Compound	Space group	Theory	Computed band gap [eV]
orthorhombic C9H8OS	P2_12_12_1	HSE06	4.11